First-principles data

With GGA-PBEsol, we obtain for trigonal TaNbCN (P3m1) a unit-cell volume (Z = 1) of 53.28 Å³ and a volume per atom of 13.32 Å³. With LDA, we obtain for rhombohedral Nb2Mo3 (R-3m) a unit cell volume (hexagonal axes) of 236.2 Å³, a number of atoms in the cell of 15 and a volume per atom of 15.74 Å³. Calculations on tetragonal PbHfO3 (I4/m) with GGA-PBE yield a unit cell volume of 704.6 Å³ and a number of formula units Z of 8. Calculations on trigonal Pb5In3 (P3m1) with PET-OMat-S (machine-learned potential) yield a cell volume V (Z = 1) of 245.9 Å³. Calculations on orthorhombic GeSi3O8 (Cmmm) with GGA-PBEsol yield a unit cell volume (24 atoms) of 199.6 Å³ and a volume per atom of 8.316 Å³. With r²SCAN, we obtain for rhombohedral UPtGe (R3m) a cell volume (hexagonal axes) of 202.9 Å³ and a number of atoms in the cell of 9. Calculations on InB4AsSb4 (R3m) with MACE-MPA-0 (machine-learned potential) yield a unit-cell volume (hexagonal axes) of 619.0 Å³, a number of atoms in the cell of 30 and a volume per atom of 20.63 Å³. Calculations on hexagonal VMoP2 (P-6m2) with GGA-PBEsol yield a cell volume V of 216.6 Å³ and a number of formula units Z of 4.